First-principles data

Calculations on ordered GaSb₀.₂₅As₀.₇₅ (P-43m) with r²SCAN+rVV10 yield a unit-cell volume (8 atoms) of 191.5 Å³.
Calculations on Pd₄Tl₃ (R-3) with BEEF-vdW yield a conventional cell volume (hexagonal axes, Z = 6) of 844.6 Å³.
Calculations on NpRu₂Si₂ (I4/mmm) with PBE yield a volume of the conventional unit cell of 167.0 Å³ and a number of atoms in the cell of 10.
With vdW-DF2, we obtain for Sc5PdGa4 (P4/mmm) a unit cell volume (Z = 1) of 199.1 Å³.
Calculations on Ba₄ZnAg₂Al (Cm) with MACE-MPA-0 (machine-learned potential) (remark: doubtful: it relaxed to a cell whose proportions differ from the given one's by over 8%) yield a unit cell volume of 1175 Å³ and a number of formula units Z of 4.
Calculations on NdRh₂Ge₂ (I4/mmm) with MACE-MPA-0 (machine-learned potential) yield a unit cell volume of 184.3 Å³ and a number of atoms in the cell of 10.
Calculations on HfZrO4 (Pc) with PBEsol yield a unit cell volume of 133.2 Å³ and a number of atoms in the cell of 12.
With RPBE, we obtain for In2Ga2P3As (R3m) a cell volume (hexagonal axes, 24 atoms) of 612.8 Å³ and a volume per atom of 25.53 Å³.
Calculations on InGaAlP₃ (P3m1) with revTPSS yield a cell volume V (Z = 1) of 133.1 Å³.
With PBEsol, we obtain for Pb₃Zn₃S₂Se₄ (P-3m1) a unit cell volume of 266.4 Å³, a number of formula units Z of 1 and a volume per atom of 22.20 Å³.
Calculations on tin (Im-3m) with r²SCAN yield a cell volume V (12 atoms) of 532.9 Å³.
Calculations on CuGa₄AlTe₈ (P-42m) with PBEsol yield a unit cell volume of 410.5 Å³ and a number of formula units Z of 1.
With r²SCAN+rVV10, we obtain for K₂MgSe₂ (Ibam) a unit cell volume of 606.4 Å³ and a number of atoms in the cell of 20.
Calculations on Mn₂NiPd (P4/nmm) with r²SCAN (remark: not the ground state; doubtful: it relaxed to a cell whose proportions differ from the given one's by over 8%) yield a cell volume V of 111.3 Å³ and a number of formula units Z of 2.
With OFR2, we obtain for LaTi₂B₂ (I4/mmm) a unit cell volume of 167.6 Å³, a number of formula units Z of 2 and a volume per atom of 16.76 Å³.
With r²SCAN, we obtain for ZrNi₆Si₆ (P6/mmm) a unit cell volume of 157.3 Å³ and a number of atoms in the cell of 13.
With PBEsol, we obtain for nickel monocarbide (Cmcm) a unit-cell volume of 63.69 Å³ and a number of atoms in the cell of 8.
Calculations on B8 aluminum arsenide with r²SCAN yield a cell volume (4 atoms) of 72.56 Å³.
Calculations on MgZr3Ti2 (P4/mmm) with SevenNet-l3i5 (machine-learned potential) yield a unit cell volume of 128.1 Å³ and a number of atoms in the cell of 6.
With PBEsol, we obtain for Sc₂Ti₂Ge₂N (I4/mmm) a unit cell volume (Z = 2) of 224.5 Å³ and a volume per atom of 16.04 Å³.
Calculations on Ra₃Sr₃S₂O₄ (P-1) with r²SCAN yield a volume of the unit cell (12 atoms) of 293.8 Å³ and a volume per atom of 24.48 Å³.
Calculations on TiV₂ZnC₂ (P-6m2) with r²SCAN yield a volume of the conventional unit cell of 137.2 Å³ and a number of formula units Z of 2.
Calculations on SnTl₂GeP₄ (Fmm2) with PBEsol yield a unit cell volume of 783.6 Å³ and a number of atoms in the cell of 32.
Calculations on Mn₃Rh₂Al₃ (P-6m2) with PBE yield a cell volume V (8 atoms) of 122.3 Å³.